We ran r2SCAN on BaTi5O11 (P21/c) and found that its unit cell volume is 806.5 Å³ and its number of atoms in the cell is 68.

When Sc2AgIn intermetallic (Fm-3m) is calculated with SevenNet-0 (machine-learned potential), the unit cell volume (16 atoms) is 348.2 Å³.

When MoPtPdNi intermetallic (P4mm) is calculated with EAM (force field) (remark: doubtful: it relaxed to a cell whose proportions differ from the given one's by over 8%), the unit cell volume is 56.79 Å³, the number of atoms in the cell is 4 and the volume per atom is 14.20 Å³.

We ran HSE06 on Ge4La2Mn2NiPd (C222) (remark: doubtful) and found that its unit cell volume (20 atoms) is 383.5 Å³.

We ran HSE06 on MgZr3C (magnesium zirconium carbide) (Pm-3m) and found that its unit cell volume (Z = 1) is 96.02 Å³.

When As3Mg6P (R-3m) is calculated with PET-MAD-S 1.6 (machine-learned potential), the unit cell volume (hexagonal axes) is 686.8 Å³ and the number of formula units Z is 3.

When La6HfNbBi10 (P-31m) is calculated with r2SCAN, the unit cell volume is 545.7 Å³ and the number of formula units Z is 1.

When Ta5Pd (C2/m) is calculated with PBEsol, the unit cell volume (Z = 2) is 205.9 Å³ and the volume per atom is 17.15 Å³.